First-principles data

Q: What does r²SCAN give for Y2SnS (R3m)?
A: The reflectance (450 nm) is 45 %, the reflectance (550 nm) is 57 %, the reflectance (633 nm) is 56 % and the reflectance (650 nm) is 56 %.

Task: estimate the r²SCAN with HSE06 band edges result for Mn on Mg's site in SrMgP3O2N5 (P21/c).
Answer: unpaired electrons (charge +2) 3, unpaired electrons (charge +1) 4, unpaired electrons (charge 0) 5, unpaired electrons (charge -1) 4 and unpaired electrons (charge -3) 4

Task: estimate the r²SCAN result for Rh2S3 (rhodium(III) sulfide) (R-3c) (remark: without LO-TO splitting).
Answer: highest zone-center phonon 425 cm⁻¹

Q: What does r²SCAN give for K(H3PO4)(H2PO4) (P21/c)?
A: The bulk over shear modulus is 2.07, the longitudinal sound speed is 3.77 km/s, the transverse sound speed is 2.04 km/s, the mean sound speed is 2.28 km/s, the Debye temperature is 302 K and the minimum lattice thermal conductivity is 0.86 W/(m K).